PET-MAD-S 1.6 (machine-learned potential) run on Na2SrSiS4 (I-42m) finished: cell volume (16 atoms) = 375.0 Å³
r²SCAN run on InTiS2 (R-3m) finished: unit-cell volume (hexagonal axes) = 256.3 Å³, number of atoms in the cell = 12
HSE03 run on Cu3PSe4 (copper selenophosphate) (P-43m) finished: cell volume = 166.9 Å³, number of formula units Z = 1
PBEsol run on Chevrel-type NaMo6S8 finished: volume of the conventional unit cell (hexagonal axes) = 804.6 Å³, number of formula units Z = 3, volume per atom = 17.88 Å³
PBEsol run on B2 WMo (Pm-3m) finished: cell volume = 30.99 Å³, number of formula units Z = 1
HSE06 run on La4Au3Ga (Pmm2) finished: unit-cell volume = 224.1 Å³, number of formula units Z = 1
PBE run on Ru11Co (Pmm2) finished: unit-cell volume = 162.3 Å³, number of atoms in the cell = 12
SevenNet-0+D3(BJ) (machine-learned potential) run on Li2YO6I (R-3) finished: volume of the conventional unit cell (hexagonal axes) = 351.1 Å³, number of atoms in the cell = 30, volume per atom = 11.70 Å³